Calculated properties

With OFR2, we obtain for TiSeO5 (No. 15) (remark: doubtful: it includes the strain energy of another functional's geometry) a formation energy from the elements of -1.61 eV per atom. Calculations on Rh2ZrGe (No. 63) with r2SCAN yield a Rh 4d electron count per atom (filled states) of 8.3, a centre of gravity of the occupied Rh 4d states with respect to the Fermi energy of -2.62 eV, a Zr 4d electron count per atom (filled states) of 2.9, a centre of gravity of the occupied Zr 4d states with respect to the Fermi energy of -2.53 eV, a Ge 4s electron count per atom (filled states) of 1.4 and a centre of gravity of the occupied Ge 4s states with respect to the Fermi energy of -9.54 eV. With HSE06, we obtain for Ti3Pt4 (No. 139) (-0.8% uniaxial strain along [100]) a wavenumber of the lowest-lying optical phonon at the Brillouin zone centre (negative if imaginary) of 66.03 cm-1. Calculations on LaRhPdAl2 (P4/nmm) with r2SCAN yield a principal component of the electric field gradient at the lanthanum site of -0.32 ×10²¹ V/m², a η_Q(La) of 0.00, a magnitude of the La quadrupole coupling constant of 1.58 MHz, a max. NQR freq. (La) of 0.338 MHz, a principal component of the electric field gradient at the palladium site of -1.51 ×10²¹ V/m² and a η_Q(Pd) of 0.00. Calculations on Ga2Te5 (No. 36) with r²SCAN+rVV10 yield a Pugh's ratio B/G of 1.62, a longitudinal wave speed c_L of 2.55 km/s, a transverse elastic wave velocity v_t of 1.48 km/s, an average sound speed v_avg of 1.65 km/s, a T_D of 154 K and a minimum lattice thermal conductivity of 0.30 W/m·K. With PBEsol, we obtain for ordered Cs0.5K0.5InPb (No. 99) an a-axis length of 4.926 Å, a lattice constant c of 9.120 Å, a ρ_calc of 6.124 g/cc and an avg. NN distance r_NN of 3.284 Å. Calculations on Cs8As2Se (Immm) with r²SCAN+rVV10 yield an energy separation between the two highest valence bands of 0.00 eV. With r²SCAN+U, we obtain for GdAg2CrO4 (No. 164) a NN Ag–O separation of 2.07 Å, a NN Cr–O separation of 2.09 Å and a NN Gd–O separation of 2.25 Å. Calculations on Au5ZnSn (P4/mmm) with r2SCAN (remark: elastically unstable) yield a ρ_calc of 14.8 g/cc. Calculations on a P6_3/mmc WB2(0001)/Cmcm ZrSi(111) stack with r²SCAN+rVV10 yield an interface separation energy of 4.20 J/m^2, a shortest interatomic distance across the interface of 2.47 Å and a work function difference (WB2 minus ZrSi) of 0.72 eV. With r2SCAN, we obtain for LiRhS4 (P21/c) (at 600 K) a lattice thermal conductivity of 6.9 W/m·K, an isotopically pure lattice thermal conductivity of 6.9 W/m·K, a κ_L at 100 nm grain size of 5.1 W/m·K, a lattice contribution to the thermal diffusivity of 2.8 mm²/s, an isochoric volumetric heat capacity of 2.47 MJ/(m³ K) and a heat-capacity-weighted relative anharmonic linewidth (% of phonon frequency) of 4.8. Calculations on Nb3VSn2C2 (No. 156) with r2SCAN yield a rigidity modulus of 77.3 GPa, a modulus of elasticity in tension of 198 GPa, a Poisson's ratio of 0.28, a ρ_calc of 8.00 g/cc, a bulk modulus of elasticity of 149 GPa and a universal anisotropy index A^U of 0.52. Calculations on ZrTi2SnC (No. 123) with r2SCAN yield a reflectivity (450 nm) of 45 %, a reflectivity (550 nm) of 49 %, a reflectivity (633 nm) of 46 % and a reflectivity (650 nm) of 46 %. Calculations on Cs2TlBiO4 (No. 82) with r²SCAN shifted to the HSE06 gap yield a computed onset energy in excess of the band gap E_g of 0.46 eV, an E_onset (direct absorption, α = 10/μm) of 2.19 eV, an absorption coefficient at 589 nm from direct transitions of 0.00 per μm and an ideal solar cell efficiency η (thickness L = 0.5 μm, direct absorption) of 14.1 %. With HSE06, we obtain for RbBa2AlTe4 (No. 62) a computed lowest direct bandgap of 2.99 eV. With r²SCAN+rVV10, we obtain for Ge35Se36Te29 glass (remark: a learned potential made the glass) a volumetric mass density of 4.840 g/cc, a modulus of elasticity in tension of 20.032 GPa, an average coordination number of 2.710, an average distance between bonded atoms of 2.509 Å and a per-atom formation energy of -0.083 eV per atom. Calculations on a vacant tellurium site in Hf2TeS6 (No. 12) (in the growth that favours it most) with r²SCAN+rVV10 with HSE06 band edges yield a defect formation energy with E_F halfway between the VBM and CBM of 1.83 eV. Calculations on K2TiBr4F2 (No. 12) with HSE06 yield a computed lowest direct bandgap of 2.52 eV and a computed band gap in the presence of spin-orbit coupling of 2.45 eV. With r²SCAN+U and PBEsol+U, we obtain for Ruddlesden–Popper Ca3Mn2O7 (No. 36) (remark: signs depend on the cell's orientation) a piezoelectric modulus d15 of -0.1 pC/N, a piezoelectric modulus d24 of -1.8 pC/N, a piezoelectric modulus d31 of 0.6 pC/N, a piezoelectric modulus d32 of 1.2 pC/N and a piezoelectric modulus d33 of -3.0 pC/N. With r2SCAN, we obtain for NiZnP2 (11-21) (No. 164) (no spin) a surface energy of 0.70 J/m^2. Calculations on CsH2ClF8 (No. 2) with r²SCAN shifted to the HSE06 gap yield a long-wavelength limit of the optical refractive index n_∞ of 1.63, a high-frequency relative permittivity of 2.64, a refractive index n (λ = 589 nm) of 1.68, a long-wavelength Δn of 0.048, a Δn(589 nm) of 0.071 and an Abbe no. of 16. With r2SCAN, we obtain for MgZnAl14 (Amm2) a ⟨q_Bader⟩(Mg) of 1.55 e, a ⟨q_Bader⟩(Zn) of -0.72 e and a ⟨q_Bader⟩(Al) of -0.06 e. With r²SCAN+rVV10 with HSE06 band edges, we obtain for arsenic on the indium site in chalcopyrite In0.5Al0.5As a no. of unpaired e⁻ (charge +2) of 0.00, a no. of unpaired e⁻ (charge +1) of 1 and a no. of unpaired e⁻ (charge 0) of 0.00. Calculations on Cs3(B12Cl12)I (No. 166) with r2SCAN yield an avg. Bader vol. (Cs) of 43.0 Å³, an avg. Bader vol. (B) of 5.7 Å³, an avg. Bader vol. (I) of 73.1 Å³ and an avg. Bader vol. (Cl) of 32.3 Å³. With r2SCAN, we obtain for La3Cu3Au2 (No. 63) a CIE L* of 78, a redness (a*) of 8, a yellowness (b*) of 10 and a C* value in CIELAB color space of 13. Calculations on La2ReOs2B5 (No. 5) with r2SCAN yield a formation energy from the elements of -0.53 eV per atom. With r²SCAN+rVV10, we obtain for bilayer AlS a normal stiffness of 45.3 GPa/nm, a shear stiffness of 11.2 GPa/nm and an interlayer gap d_gap (nucleus to nucleus) of 3.28 Å. Calculations on FeCoNi2 (No. 123) with r2SCAN yield a net magnetization of 1.50 Bohr magnetons per atom. Calculations on TiNi9Sn2 (No. 123) with r2SCAN yield an interband imaginary permittivity ε″ at 3 eV of 14 and an interband imaginary permittivity ε″ at 5 eV of 6.8. Calculations on eta′-Cu6Sn5 (102) (terminated by Sn over Cu6Sn3) with r2SCAN yield an average surface stress (f_xx + f_yy)/2 (positive in tension) of 1.2 N/m. With r2SCAN, we obtain for CaSnO2S (No. 99) an electron effective mass of 0.20 m0. With r²SCAN with spin-orbit coupling in second variation, we obtain for V2FeB2 (No. 127) an orbital moment m_L of the most magnetic atom calculated with r²SCAN of 0.030 μ_B.